First-principles data

| Formula | Symmetry | Method | Result |
|---|---|---|---|
| hexagonal OsN₃O₃Br | P6₃mc | PET-MAD-S 1.6+D3(BJ) (machine-learned potential) | conventional cell volume 291.5 Å³; number of formula units Z 2 |
| cubic GaIn₃Sb₄ | P4̄3m | PET-MAD-S 1.6+D3(BJ) (machine-learned potential) | conventional cell volume 262.9 Å³; number of atoms in the cell 8; volume per atom 32.86 Å³ |
| scheelite-type LaAsO₄ | - | SevenNet-l3i5 (machine-learned potential) | conventional cell volume 328.4 Å³; number of formula units Z 4 |
| tetragonal Al₂IrRh | P4/mmm | MACE-MPA-0 (machine-learned potential) | conventional cell volume (Z = 1) 54.27 Å³ |
| trigonal ZnBa₂F₆ | P3̄m1 | mBEEF | conventional cell volume 135.2 Å³; number of atoms in the cell 9 |
| Ca2PbBr6 | P-31m | DFT-r2SCAN | conventional cell volume 307.6 Å³; number of formula units Z 1 |
| cubic YAgCs₂Cl₆ | Fm3̄m | PET-OMAD-S+D3(BJ) (machine-learned potential) | conventional cell volume 1134 Å³; number of formula units Z 4; volume per atom 28.36 Å³ |
| orthorhombic Ge₃SSe₂ | Immm | rev-vdW-DF2 | conventional cell volume 266.1 Å³; number of atoms in the cell 12 |
| hexagonal In₂SbAs | P6̄m2 | DFT-r2SCAN | conventional cell volume 311.0 Å³; number of atoms in the cell 12; volume per atom 25.91 Å³ |
| MgPt2Si2 | C2/m | MACE-MPA-0 (machine-learned potential) | conventional cell volume 167.1 Å³; number of formula units Z 2; volume per atom 16.71 Å³ |
| monoclinic In₃CuK₂Se₆ | C2/c | vdW-DF3-opt2 | conventional cell volume 2802 Å³; number of atoms in the cell 96; volume per atom 29.19 Å³ |
| orthorhombic RbCsS₂ | Imm2 | MACE-MPA-0 (machine-learned potential) | conventional cell volume 329.6 Å³; number of formula units Z 2; volume per atom 41.20 Å³ |
| tetragonal Al₃Sc₂ | P4/m | optB88-vdW | conventional cell volume (Z = 2) 187.2 Å³ |
| orthorhombic TaZrHf₂O₈ | Amm2 | DFT-PBEsol | conventional cell volume (Z = 2) 259.9 Å³; volume per atom 10.83 Å³ |
| tetragonal BiInAu₂ | P4/mmm | PET-MAD-S 1.6 (machine-learned potential) | conventional cell volume 97.58 Å³; number of formula units Z 1 |
| triclinic WSn₃Ti₁₆O₄₀ | P1 | DFT-r2SCAN | conventional cell volume 644.4 Å³; number of atoms in the cell 60; volume per atom 10.74 Å³ |
| monoclinic ZnCdSeTe | Cc | PET-OMAD-S (machine-learned potential) | conventional cell volume 445.9 Å³; number of atoms in the cell 16; volume per atom 27.87 Å³ |
| orthorhombic AuRb₂As | Cmcm | r2SCAN+rVV10 | conventional cell volume (Z = 4) 508.5 Å³; volume per atom 31.78 Å³ |
| triclinic C₁₂H₂₄Cl₂N₄NiO₁₈Sr₂ | P1̄ | r2SCAN+U+rVV10 | conventional cell volume (63 atoms) 636.3 Å³ |
| tetragonal RhEuH₂ | P4/mmm | DFT-r2SCAN | conventional cell volume (4 atoms) 49.92 Å³ |
| tetragonal AlLaN₂ | I4̄2d | DFT-HSE06 | conventional cell volume 223.8 Å³; number of formula units Z 4 |
| hexagonal Co₄SmB | P6/mmm | DFT-r2SCAN | conventional cell volume (Z = 2) 150.5 Å³; volume per atom 12.54 Å³ |
| GaSiTe | P-3m1 | r2SCAN+D4 | conventional cell volume 160.3 Å³; number of atoms in the cell 6; volume per atom 26.71 Å³ |
| orthorhombic ZnCu₆Pt₅ | Immm | DFT-r2SCAN | conventional cell volume (Z = 2) 319.7 Å³ |